First-principles data

rhombohedral cadmium metastannate by PBE → volume of the unit cell (hexagonal axes, 30 atoms) 408.4 Å³
NbVCo2Sn2 [P6_3/mmc] by r2SCAN → volume of the unit cell (12 atoms) 187.2 Å³
gamma′-GaSe [R-3m] by HSE06+D3 → volume of the unit cell (hexagonal axes) 285.6 Å³, number of formula units Z 6
NbTa3Si4 [Pmm2] by PBE → volume of the unit cell 128.5 Å³, number of formula units Z 1